C (Fd-3m) by PBEsol+D3(BJ) -> unit-cell volume 44.55 Å³, number of atoms in the cell 8, volume per atom 5.569 Å³
Cr2O8Sr3 (No. 5) by r²SCAN+U -> unit-cell volume 360.1 Å³, number of atoms in the cell 26
K4O6SbTa (No. 143) by r2SCAN meta-GGA -> unit-cell volume 205.7 Å³, number of formula units Z 1
BiP9 (No. 11) by HSE06 hybrid DFT -> unit-cell volume 538.2 Å³, number of atoms in the cell 20
BaGeIn2Si (No. 107) by SevenNet-0 (machine-learned potential) -> unit-cell volume 271.8 Å³, number of atoms in the cell 10
In5GaAs2Sb4 (P3m1) by HISS+SOC -> unit-cell volume (Z = 1) 375.0 Å³
WC-type SeZr by r²SCAN+rVV10 -> unit-cell volume 39.86 Å³, number of atoms in the cell 2, volume per atom 19.93 Å³
AlIn2NSb2 (No. 156) by r2SCAN meta-GGA -> unit-cell volume (6 atoms) 155.8 Å³
CuF5FeRb (No. 74) by PBE+U -> unit-cell volume 509.4 Å³, number of formula units Z 4, volume per atom 15.92 Å³
Bi2O2S (I4/mmm) by DFT (PBEsol) -> unit-cell volume 174.3 Å³, number of formula units Z 2
CdTe (No. 156) by PET-OMAD-S (machine-learned potential) -> unit-cell volume 685.3 Å³, number of formula units Z 10
body-centered cubic Mo by DFT (PBEsol) -> unit-cell volume 30.64 Å³, number of atoms in the cell 2
AgCl6MnSnTl (No. 146) by MACE-MPA-0 (machine-learned potential) -> unit-cell volume (hexagonal axes, 30 atoms) 832.2 Å³
In2SSe2 (No. 166) by r²SCAN+rVV10 -> unit-cell volume (hexagonal axes) 367.8 Å³, number of atoms in the cell 15
BiF3 (Fm-3m) by DFT (PBE) -> unit-cell volume 193.4 Å³, number of formula units Z 4, volume per atom 12.09 Å³
MoTi (No. 227) by r²SCAN-L -> unit-cell volume 256.4 Å³, number of formula units Z 8